| compound | space group | theory | result |
|---|---|---|---|
| SrAlGe (strontium aluminum germanide) | P6̄m2 | r2SCAN | distance to the convex hull 0.0 meV per atom; cohesive energy E_c 3.65 eV per atom; total DOS at the Fermi energy 0.39 per eV per atom; bare Sommerfeld coefficient 2.79 mJ/(mol K²); mass density 4.07 g/cc |
| intermetallic Ti₅VIr₂ | P4̄m2 | r2SCAN | distance to the convex hull 38 meV per atom; cohesive energy E_c 5.90 eV per atom; total DOS at the Fermi energy 0.81 per eV per atom; bare Sommerfeld coefficient 15.28 mJ/(mol K²); mass density 9.17 g/cc; energy of formation including the spin-orbit interaction -0.611 eV per atom |
| NaPd₃Ge₂ (sodium palladium germanide) | Imma | r2SCAN | distance to the convex hull 0.0 meV per atom; cohesive energy E_c 4.03 eV per atom; total DOS at the Fermi energy 0.20 per eV per atom; bare Sommerfeld coefficient 2.76 mJ/(mol K²); mass density 7.65 g/cc |
| intermetallic La₃NiIr₂Sn₃ | P6̄2m | r2SCAN | distance to the convex hull 2 meV per atom; cohesive energy E_c 5.30 eV per atom; total DOS at the Fermi energy 0.43 per eV per atom; bare Sommerfeld coefficient 9.18 mJ/(mol K²); mass density 9.88 g/cc; energy of formation including the spin-orbit interaction -0.792 eV per atom |
| intermetallic Y₅RuIr₄ | P4/mmm | r2SCAN | distance to the convex hull 25 meV per atom; cohesive energy E_c 6.30 eV per atom; total DOS at the Fermi energy 0.31 per eV per atom; bare Sommerfeld coefficient 7.3 mJ/(mol K²); mass density 11 g/cc; energy of formation including the spin-orbit interaction -0.738 eV per atom |
| SrRuOsP₂ (strontium ruthenium osmium phosphide) | I4̄m2 | r2SCAN | distance to the convex hull 0.0 meV per atom; cohesive energy E_c 5.50 eV per atom; total DOS at the Fermi energy 0.33 per eV per atom; bare Sommerfeld coefficient 3.85 mJ/(mol K²); mass density 7.89 g/cc; energy of formation including the spin-orbit interaction -0.894 eV per atom |
| Ta₂VS₆ (tantalum vanadium sulfide) | C2/m | r²SCAN+rVV10 | distance to the convex hull 0.0 meV per atom; cohesive energy E_c 5.64 eV per atom; total DOS at the Fermi energy 0.28 per eV per atom; bare Sommerfeld coefficient 5.94 mJ/(mol K²); mass density 5.57 g/cc; energy of formation including the spin-orbit interaction -1.186 eV per atom |
| Ba₂Pd₄InSb₃ (barium palladium indium antimonide) | P4̄m2 | r2SCAN | distance to the convex hull 11 meV per atom; cohesive energy E_c 3.90 eV per atom; total DOS at the Fermi energy 0.57 per eV per atom; bare Sommerfeld coefficient 13.4 mJ/(mol K²); mass density 8.03 g/cc; energy of formation including the spin-orbit interaction -0.846 eV per atom |
| ordered Ba₀.₂Ca₀.₈ | Immm | r2SCAN | distance to the convex hull 23 meV per atom; total DOS at the Fermi energy 0.75 per eV per atom; bare Sommerfeld coefficient 1.76 mJ/(mol K²); mass density 2.05 g/cc |
| Ag₅OF₅ | C2/m | r2SCAN | distance to the convex hull 63 meV per atom; cohesive energy E_c 2.96 eV per atom; total DOS at the Fermi energy 0.30 per eV per atom; bare Sommerfeld coefficient 7.8 mJ/(mol K²); mass density 6.54 g/cc |
| MgZn2-type KAg₂ | - | r2SCAN | distance to the convex hull 14 meV per atom; cohesive energy E_c 2.18 eV per atom; total DOS at the Fermi energy 0.25 per eV per atom; bare Sommerfeld coefficient 1.77 mJ/(mol K²); mass density 5.86 g/cc |
| VMo2C2 | R-3m | r2SCAN | distance to the convex hull 78 meV per atom; cohesive energy E_c 6.48 eV per atom; total DOS at the Fermi energy 0.51 per eV per atom; bare Sommerfeld coefficient 6.00 mJ/(mol K²); mass density 8.04 g/cc |